Simulation summary

| crystal | symmetry | method | result |
|---|---|---|---|
| InOAt | Pmmn | r2SCAN+rVV10 | E_hull 62 meV/atom; density 7.50 g/cm^3; spin-orbit-corrected formation energy per atom -1.141 eV per atom |
| LiLa3B2O8 | P-3m1 | r²SCAN | E_hull 12 meV/atom; crystal binding energy relative to isolated atoms 6.73 eV per atom; density 6.16 g/cm^3 |
| K3Sr2PuO6 | C2/m | r2SCAN+U | E_hull 0.0 meV/atom; density 5.01 g/cm^3 |
| ZnFeIrO6 | P-31c | r²SCAN | E_hull 60 meV/atom; crystal binding energy relative to isolated atoms 4.47 eV per atom; density 7.36 g/cm^3; spin-orbit-corrected formation energy per atom -1.116 eV per atom |